[r2SCAN+U+rVV10] KAg2MnBr8 (P-1): magnetic moment = 0.37 μB/atom
[GGA-PBEsol] Fe3Co4Si (P4/mmm): magnetic moment = 1.72 μB/atom
[WC] MnPd5 intermetallic (Cmmm, no. 65): magnetic moment = 0.82 μB/atom
[r²SCAN] Ta4CrFe3 intermetallic (P4/mmm, no. 123): magnetic moment = 0.27 μB/atom
[r²SCAN] scandium cobalt palladium carbide (Sc2CoPdC) (P4/mmm, no. 123): magnetic moment = 0.00 μB/atom
[r2SCAN+rVV10] K2AgSbS3 (P213, no. 198): magnetic moment = 0.00 μB/atom
[r²SCAN] Ca4RhIn intermetallic (C2/c, no. 15): magnetic moment = 0.00 μB/atom
[r²SCAN] GdHg intermetallic (Pm-3m, no. 221): magnetic moment = 3.90 μB/atom
[r2SCAN+U] Co8O2(AsO6)(AsO4)2 (C2/m, no. 12): magnetic moment = 0.00 μB/atom
[r²SCAN] ScNi6In6 intermetallic (Immm, no. 71): magnetic moment = 0.08 μB/atom
[r²SCAN] CoInNbS3 (P21/m): magnetic moment = 0.00 μB/atom
[r2SCAN+rVV10] NbVS2Se2 (P-3m1, no. 164), AFM, alternating (0001) planes: magnetic moment = 0.00 μB/atom
[GGA-PBE] La3Si2 (P4/mbm): magnetic moment = 0.00 μB/atom
[r²SCAN] RuCo3Cu intermetallic (R3m, no. 160): magnetic moment = 1.21 μB/atom
[r²SCAN] NiBe2 intermetallic (Pnma, no. 62): magnetic moment = 0.00 μB/atom
[r²SCAN] iron titanium silicide (Fe2TiSi) (Cm, no. 8): magnetic moment = 0.79 μB/atom
[r²SCAN] sodium barium ruthenium oxide (NaBa3RuO6) (R-3c, no. 167): magnetic moment = 0.00 μB/atom
[r2SCAN+rVV10] cesium bismuth protactinium telluride (Cs2Bi2PaTe6) (C2/m, no. 12): magnetic moment = 0.00 μB/atom
[r²SCAN] La4PdCu3 intermetallic (Pmm2, no. 25): magnetic moment = 0.03 μB/atom
[r²SCAN] Sc3Ru4Sn intermetallic (Im-3m, no. 229): magnetic moment = 0.00 μB/atom
[r²SCAN] Ba2Pt5Hg intermetallic (P2/m, no. 10): magnetic moment = 0.00 μB/atom
[rSCAN] BaFeSO6 (P312): magnetic moment = 0.22 μB/atom
[r²SCAN] IrCo2 (P-6m2), (11-20) surface, 3.9 Å film (remark: not the ground state): magnetic moment = 1.70 μB/atom
[r2SCAN+U] CeCo(PO4)2 (C2/m): magnetic moment = 0.00 μB/atom
[r²SCAN] Y2FeNi2 intermetallic (Immm, no. 71): magnetic moment = 0.00 μB/atom
[r²SCAN] nickel hydride (Ni2H) (P-3m1, no. 164): magnetic moment = 0.00 μB/atom
[HSE06+D3] LiAlTe2 (lithium aluminum telluride) (I-42d, no. 122): magnetic moment = 0.00 μB/atom
[r2SCAN+U] niobium tungsten oxide (NbWO5) (C2/m, no. 12): magnetic moment = 0.00 μB/atom
[SCAN] FeNi6Ge (P4/mmm): magnetic moment = 0.79 μB/atom
[r²SCAN] BaSrRuO4 (I4mm): magnetic moment = 0.29 μB/atom
[r²SCAN] europium bismuth tungsten oxide (EuBiW2O9) (Pnma, no. 62): magnetic moment = 0.46 μB/atom
[r²SCAN] lanthanum cerium copper silicide (LaCeCu2Si2) (P-6m2, no. 187): magnetic moment = 0.17 μB/atom